Computed values

Calculations on Sc5Sn3P [P63/mcm] with r2SCAN yield a mass per unit volume of 5.14 g/cm³. With r2SCAN, we obtain for Ti5O [C2/c, No. 15] a mass per unit volume of 4.75 g/cm³, an energy relative to competing phases of 12 meV per atom, an E_coh of 5.39 eV/atom and a D(EF) of 0.64 per eV per atom. Calculations on LiTbSb2 [P4/nmm, No. 129] with r2SCAN yield a mass per unit volume of 6.93 g/cm³, an energy relative to competing phases of 11 meV per atom and a D(EF) of 0.23 per eV per atom. With r2SCAN, we obtain for Cu6PbWTe8 [F-43m, No. 216] a mass per unit volume of 6.722 g/cm³, a nearest-neighbor distance averaged over all atoms of 2.596 Å, a unit-cell edge length a of 12.10 Å and an average Te-site bond length (4 nearest neighbors) of 2.620 Å. With PBEsol, we obtain for MnGe [P213, No. 198] (+1.5% [001] uniaxial strain) a mass per unit volume of 8.196 g/cm³, a nearest-neighbor distance averaged over all atoms of 2.390 Å, a minimum first-shell distance around Ge of 2.390 Å, a longest center-to-vertex distance in the Ge coordination polyhedron of 2.923 Å and an average transverse strain of -0.333 %. With r2SCAN, we obtain for NaSmTiO4 [P4/nmm] a mass per unit volume of 5.35 g/cm³ and an energy relative to competing phases of 10 meV per atom. With r2SCAN, we obtain for ScIr3B [Pm-3m, No. 221] a mass per unit volume of 15.05 g/cm³, an energy relative to competing phases of 92 meV per atom, an E_coh of 7.02 eV/atom and a D(EF) of 0.42 per eV per atom. With r2SCAN+rVV10, we obtain for amorphous TiSiOx (Ti:Si = 72:28) (remark: a learned potential made the glass) a dens. of 3.34 g/cm³. Calculations on La4Pd3Bi8 [P-4m2, No. 115] with r2SCAN+rVV10 yield a mass per unit volume of 9.88 g/cm³. Calculations on CdGe2Te3 [Immm, No. 71] with r2SCAN+rVV10 yield a mass per unit volume of 6.66 g/cm³, an energy relative to competing phases of 71 meV per atom, an E_coh of 2.97 eV/atom and a D(EF) of 0.09 per eV per atom. With r2SCAN, we obtain for ZrTi2O2 [Cmmm, No. 65] a mass per unit volume of 5.94 g/cm³, an energy relative to competing phases of 35 meV per atom, an E_coh of 6.47 eV/atom and a D(EF) of 0.33 per eV per atom. With r2SCAN, we obtain for Au3Ga [Immm] a mass per unit volume of 15.85 g/cm³, a nearest-neighbor distance averaged over all atoms of 2.704 Å, a unit-cell edge length a of 3.621 Å, a lattice constant b of 4.204 Å, a cell parameter along the c axis of 9.093 Å and an average Ga-site bond length (8 nearest neighbors) of 2.727 Å.